At the r²SCAN level, a (001)-oriented FeNi surface in C2/m (terminated by Ni over Fe) shows a perpendicular relaxation of the outermost nickel atoms away from the slab's central plane of -0.09 Å.
At the r²SCAN level, the (110) surface of Mg2TiRh5B2 in P4/mbm (ending in half a plane of Ti over MgRh2) shows a perpendicular relaxation of the outermost titanium atoms away from the slab's central plane of -0.18 Å.
At the r²SCAN level, the (10-11) surface of Y2Co3Ni in R-3m (ending in half a plane of Co over Y) shows a perpendicular relaxation of the outermost cobalt atoms away from the slab's central plane of -0.33 Å.
At the r²SCAN level, a (100)-oriented Mg2Ir5GaB2 surface in P4/mbm (terminated by Ir over Mg) shows a perpendicular relaxation of the outermost iridium atoms away from the slab's central plane of -0.16 Å.
At the r²SCAN level, a (010)-oriented monoclinic beta-MoO3 surface (terminated by O over a half-occupied layer of O and Mo) shows a perpendicular relaxation of the outermost oxygen atoms away from the slab's central plane of 0.21 Å.
At the r²SCAN level, a (010)-oriented Rh5Ge3 surface in Pbam (terminated by a half-occupied layer of RhGe over Rh) shows a perpendicular relaxation of the outermost rhodium atoms away from the slab's central plane of -0.38 Å and a perpendicular relaxation of the outermost germanium atoms away from the slab's central plane of -0.23 Å.
At the r²SCAN level, the (100) surface of PdGa in P213 (ending in PdGa over PdGa) shows a perpendicular relaxation of the outermost gallium atoms away from the slab's central plane of -0.15 Å and a perpendicular relaxation of the outermost palladium atoms away from the slab's central plane of -0.22 Å.
At the r²SCAN level, a (100)-oriented BaRh2 surface in Fd-3m (terminated by a half-occupied layer of Ba over 2 Rh) shows a perpendicular relaxation of the outermost barium atoms away from the slab's central plane of -0.04 Å.
At the r²SCAN level, the (31-2) surface of FeGe in C2/m (ending in FeGe2 over 2 Fe) shows a perpendicular relaxation of the outermost iron atoms away from the slab's central plane of -0.20 Å.
At the r²SCAN level, a (100)-oriented sillimanite-type LiZn(SO4)F surface (terminated by O over ZnSO2) shows a perpendicular relaxation of the outermost oxygen atoms away from the slab's central plane of -0.02 Å.
At the r²SCAN level, a (001)-oriented orthorhombic LaInO3 surface in Pnma (terminated by O over 2 O and La) shows a perpendicular relaxation of the outermost oxygen atoms away from the slab's central plane of -1.52 Å.
According to r²SCAN, a (10-2)-oriented Sc6InS3 surface in P2_1/m (terminated by ScIn over Sc4S) has a perpendicular relaxation of the outermost indium atoms away from the slab's central plane of -0.02 Å and a perpendicular relaxation of the outermost scandium atoms away from the slab's central plane of -0.63 Å.
According to r²SCAN, a (10-10)-oriented Li3PrBi2 surface in P-3m1 (terminated by Li (out of LiBi) over Bi (out of LiBi) and LiPr) has a perpendicular relaxation of the outermost lithium atoms away from the slab's central plane of 0.01 Å.
At the r2SCAN+rVV10 level, a (001)-oriented K3BP2 surface in C2/c (terminated by K over P) shows a perpendicular relaxation of the outermost potassium atoms away from the slab's central plane of -0.14 Å.
At the r2SCAN+U level, a (111)-oriented La2NiScO6 surface in P2_1/c (terminated by 4 O over O) shows a perpendicular relaxation of the outermost oxygen atoms away from the slab's central plane of -0.22 Å.
At the r²SCAN level, a (010)-oriented Ca3Sn2O7 surface in Cmc2_1 (terminated by 4 O over 3 O) shows a perpendicular relaxation of the outermost oxygen atoms away from the slab's central plane of -0.18 Å.
According to r2SCAN+rVV10, a (010)-oriented CsCeSiS4 surface in Pnma (terminated by a half-occupied layer of S over CsCeSiS2) has a perpendicular relaxation of the outermost sulfur atoms away from the slab's central plane of -0.11 Å.
At the r²SCAN level, the (100) surface of Ca2Mg2As3 in C2/m (ending in Ca over As) shows a perpendicular relaxation of the outermost calcium atoms away from the slab's central plane of -0.38 Å.
At the r²SCAN level, a (11-20)-oriented La11Mn3C18 surface in R-3 (terminated by a half-occupied layer of La over 3 C) shows a perpendicular relaxation of the outermost lanthanum atoms away from the slab's central plane of -0.11 Å.
At the r2SCAN+rVV10 level, a (001)-oriented Al2BiAs surface in I-42d (terminated by a half-occupied layer of Al over BiAs) shows a perpendicular relaxation of the outermost aluminum atoms away from the slab's central plane of -1.75 Å.
At the r2SCAN+rVV10 level, a (100)-oriented Ba6BiSe4 surface in Cmcm (terminated by 0.5 Bi (out of Ba6BiSe4) over Ba6Bi0.5Se4 (out of Ba6BiSe4) and Ba6BiSe4) shows a perpendicular relaxation of the outermost bismuth atoms away from the slab's central plane of -0.21 Å.
According to r²SCAN, a (100)-oriented orthorhombic Fe3B surface (terminated by Fe over B) has a perpendicular relaxation of the outermost iron atoms away from the slab's central plane of -0.21 Å.
According to r²SCAN, the (10-1) surface of Zn2(BO3)(OH) in P2_1 (terminated by OH over Zn) has a perpendicular relaxation of the outermost oxygen atoms away from the slab's central plane of -0.73 Å and a perpendicular relaxation of the outermost hydrogen atoms away from the slab's central plane of 0.06 Å.
According to r²SCAN, a (010)-oriented KGeON surface in Pca2_1 (terminated by K over O) has a perpendicular relaxation of the outermost potassium atoms away from the slab's central plane of 0.01 Å.
According to r²SCAN, a (001)-oriented Mg2ZnN2 surface in I4/mmm (terminated by Mg over N) has a perpendicular relaxation of the outermost magnesium atoms away from the slab's central plane of -0.06 Å.
At the r²SCAN level, a (001)-oriented CuScAs2O7 surface in C2 (terminated by a half-occupied layer of O over As) shows a perpendicular relaxation of the outermost oxygen atoms away from the slab's central plane of 0.83 Å.
According to r2SCAN+U, the (100) surface of NiAl2O4 in P4122 (ending in half a plane of Ni2O4 over NiAl3O4) has a perpendicular relaxation of the outermost nickel atoms away from the slab's central plane of -0.13 Å.
At the r²SCAN level, a (130)-oriented Nb3GaC surface in Cmcm (terminated by Ga over Nb) shows a perpendicular relaxation of the outermost gallium atoms away from the slab's central plane of 0.14 Å.
At the r²SCAN level, a (010)-oriented Ca3CuIrO6 surface in C2/c (terminated by Ca2O2 over Ca) shows a perpendicular relaxation of the outermost calcium atoms away from the slab's central plane of -0.19 Å and a perpendicular relaxation of the outermost oxygen atoms away from the slab's central plane of -0.04 Å.
According to r2SCAN+rVV10, a (010)-oriented Ba2BiInSe5 surface in Cmc2_1 (terminated by Se over Se) has a perpendicular relaxation of the outermost selenium atoms away from the slab's central plane of -0.05 Å.
According to r²SCAN, a (130)-oriented Mg3V2O8 surface in Cmce (terminated by O (out of MgO2) over MgO (out of MgVO), a half-occupied layer of O, V (out of MgVO), O, MgO (out of MgO2) and O) has a perpendicular relaxation of the outermost oxygen atoms away from the slab's central plane of -0.14 Å.
At the r²SCAN level, a (110)-oriented Fe2NiGa inverse Heusler alloy surface (terminated by Fe2NiGa over Fe2NiGa) shows a perpendicular relaxation of the outermost nickel atoms away from the slab's central plane of -0.11 Å and a perpendicular relaxation of the outermost gallium atoms away from the slab's central plane of 0.14 Å.